{"compound": "Ga₇Te₁₀ (gallium telluride)", "space_group": "R32", "system": "substitutional Zn on the Ga site (Zn_{Ga})", "method": "r2SCAN+rVV10, against HSE06's band edges", "depth ΔE of the deepest defect level from the closer of E_c and E_v [eV]": 0.46, "donor level below the CBM [eV]": 1.18, "acceptor ionization energy ΔE_A from the valence band edge [eV]": 0.46, "classical carrier capture barrier ΔE_b [eV]": 0.18, "photon energy at the acceptor emission maximum [eV]": 0.60}
{"compound": "Sr₃Ga₃SbSi₂O₁₄", "space_group": "P321", "system": "Mg at an interstitial site (Mgᵢ)", "method": "r2SCAN, against HSE06's band edges", "depth ΔE of the deepest defect level from the closer of E_c and E_v [eV]": 1.32}
{"compound": "ilmenite-type ZnGeO3", "space_group": "R-3", "system": "interstitial Cu", "method": "r2SCAN, against HSE06's band edges", "depth ΔE of the deepest defect level from the closer of E_c and E_v [eV]": 1.76}
{"compound": "ordered In₀.₇₅Ga₁.₂₅O₃", "space_group": "Ia3̄d", "system": "Ag at an interstitial site (Agᵢ)", "method": "r2SCAN, against HSE06's band edges", "depth ΔE of the deepest defect level from the closer of E_c and E_v [eV]": 1.45}